r²SCAN gives the (112) face of monoclinic Ni2OsIr2 (#12) (non-spin-polarized) a surface formation energy of 2.55 J/m2.

Measurements on SiO2 (amorphous) find a mean surface energy of 0.259 J/m² (296 K, surface in air, HF solution calorimetry). r²SCAN gives the (100) face of cristobalite SiO2 (#92) (O-terminated, with Si beneath) a surface formation energy of 2.20 J/m2.

r²SCAN gives the (100) face of cubic TaCu3Po4 (#215) (remark: may be polar) a surface formation energy of 0.46 J/m2.

r2SCAN+U predicts that the (011) face of monoclinic BiCo2BP2O10 (#11) (O-terminated, with O, O and P beneath) has a surface formation energy of 0.95 J/m2.

r²SCAN gives the (010) surface of YMnB (Cmcm) a surface formation energy of 0.99 J/m2.

r2SCAN+rVV10 predicts that the (103) face of tetragonal La2O2Se (#139) has a surface formation energy of 0.88 J/m2.

r²SCAN gives the (0001) face of trigonal Zr3C2N (#164) (terminated by half a layer of N, with Zr beneath) a surface formation energy of 2.85 J/m2.

r²SCAN predicts that the (211) surface of MgTiGa2 (P4/mmm) has a surface formation energy of 1.27 J/m2.

HISS predicts that the (11-20) face of hexagonal HfPdNiAl (#187) (4.1 Å thick film) (remark: doubtful: it includes the strain energy of another functional's geometry) has a surface formation energy of 2.02 J/m2.

r2SCAN+rVV10 gives the (100) face of tetragonal LiBiMgO4 (#91) a surface formation energy of 1.22 J/m2.

PBEsol+SOC predicts that the (001) surface of PrAsO4 (I41/a) (11.5 Å film) has a surface formation energy of 0.73 J/m2.

HSE06 predicts that the (010) face of monoclinic ZrVS4 (#7) (18.1 Å thick film) (remark: doubtful: it includes the strain energy of another functional's geometry) has a surface formation energy of 0.85 J/m2.